Calculated properties

trigonal La2Y (P-3m1) by r2SCAN meta-GGA => interband ε2 (3 eV) 8.9, interband ε2 (5 eV) 3.1
Hf8Co3Cu (C222) by r2SCAN meta-GGA => net moment 0.09 μB/atom